compound, space group, method, remark, net moment [μB/formula unit]
Al₃MnNi₂, "P4/mmm, tetragonal", DFT-HSE06, not the ground state, 3.70
Ga2Zr4TiN3, R3m, DFT-PBE, -, 0.00
Co₂GaV, "Fm3̄m, cubic", DFT-r2SCAN, -, 2.0
HgRh₄Sc₃, "R3̄m, rhombohedral", DFT-r2SCAN, -, 0.00
Zr4PtCu, I422, DFT-r2SCAN, -, 0.00
ilmenite-type MgO₃Sn, -, DFT-r2SCAN, -, 0.00
Cu₄Sn₄Y₃, "Immm, orthorhombic", DFT-r2SCAN, -, 0.00
Ba₄Br₂HLu₃O₇, "I4mm, tetragonal", HSEsol, -, 0.00
AgCr₂Se₄, "Fd3̄m, cubic", DFT-r2SCAN, -, 5.37
Fe₂InTh₂, "Immm, orthorhombic", DFT-r2SCAN, -, 3.08
H₅Mo₂N₈O₂Re₃, "P3m1, trigonal", r2SCAN+rVV10, -, 0.00
Mn₁₁Pd₂₁, "P4/mmm, tetragonal", DFT-r2SCAN, -, 21.10
La₂MgO₁₂Sr₂Ti₃, "P1, triclinic", DFT-r2SCAN, -, 0.00
B₂Co₃Fe, "Fmm2, orthorhombic", DFT-PBEsol, -, 4.92
Ir₂NbRh, "P4/mmm, tetragonal", DFT-r2SCAN, -, 0.00
Cl₄GeMn, "C2/m, monoclinic", rVV10, other calculations of this phase find no net moment, 5.00